First-principles data

With r2SCAN+U, we obtain for MnTaO4 (P2/c) a unit cell volume (Z = 2) of 131.2 Å³ and a volume per atom of 10.93 Å³.
Calculations on CdI4Nb (C2/m) with r2SCAN+D3(BJ) yield a unit cell volume of 405.3 Å³ and a number of formula units Z of 2.
With r2SCAN+rVV10, we obtain for VPS3 (C2/m) a unit cell volume of 385.0 Å³ and a number of formula units Z of 4.
With r2SCANh, we obtain for DyZnAsO (R-3m) a unit cell volume (hexagonal axes, 24 atoms) of 414.0 Å³ and a volume per atom of 17.25 Å³.
Calculations on Ag2F7Zr (C2/c) with r2SCAN+rVV10 yield a unit cell volume (40 atoms) of 468.0 Å³.
Calculations on Ta3NbS10 (P1) with r2SCAN meta-GGA yield a unit cell volume of 309.9 Å³ and a number of atoms in the cell of 14.
With r2SCAN meta-GGA, we obtain for Ga2SnY2 (Cmmm) a unit cell volume of 232.3 Å³ and a number of formula units Z of 2.
With DFT (PBEsol), we obtain for Co3ScTi2 (P4/mmm) a unit cell volume (Z = 1) of 79.86 Å³.
Calculations on As4BeCdSn2 (I-4) with r2SCAN meta-GGA yield a unit cell volume of 402.2 Å³, a number of atoms in the cell of 16 and a volume per atom of 25.14 Å³.
With r2SCAN meta-GGA, we obtain for IrO2 (Pa-3) a unit cell volume of 116.5 Å³ and a number of atoms in the cell of 12.
Calculations on GaInO3 (R3c) with DFT-LDA yield a unit cell volume (hexagonal axes, Z = 6) of 324.4 Å³.
With r2SCAN meta-GGA, we obtain for AuGeLu (P63mc) a unit cell volume (6 atoms) of 119.6 Å³.
Calculations on CoNiBe2 (Fm-3m) with r2SCAN meta-GGA yield a unit cell volume (Z = 4) of 136.5 Å³.
With RPBE, we obtain for GaIn2Sb3 (P3m1) a unit cell volume (Z = 1) of 216.1 Å³.
Calculations on AuNiPdSn (P3m1) with PET-OMat-S (machine-learned potential) yield a unit cell volume (Z = 1) of 74.49 Å³.
Calculations on AuLiPbTe2 (P2/c) with DFT (PBEsol) yield a unit cell volume of 283.1 Å³ and a number of formula units Z of 2.
Calculations on Mg2LiNi (P4/mmm) with rMS-RPBEl yield a unit cell volume of 65.47 Å³ and a number of formula units Z of 1.
Calculations on Al3As3GaSb (Ima2) with GFN1-xTB (tight binding) yield a unit cell volume of 743.3 Å³, a number of atoms in the cell of 32 and a volume per atom of 23.23 Å³.
With DFT-LDA, we obtain for AsAuBa (P63/mmc) a unit cell volume (6 atoms) of 156.2 Å³.
Calculations on GaOZr3 (Cmcm) with SOGGA yield a unit cell volume (Z = 4) of 328.7 Å³.
With vdW-DF3-opt2, we obtain for TlBiF4 (R-3m) a unit cell volume (hexagonal axes, 18 atoms) of 333.6 Å³ and a volume per atom of 18.53 Å³.
With WC, we obtain for ordered Ga0.5Al0.5N (P3m1) a unit cell volume of 44.16 Å³ and a number of atoms in the cell of 4.
Calculations on BPt2 (P63/mmc) with DFT-LDA yield a unit cell volume (Z = 2) of 74.33 Å³.
With r2SCAN meta-GGA, we obtain for GeIrY2 (P21/m) a unit cell volume (Z = 2) of 179.4 Å³ and a volume per atom of 22.42 Å³.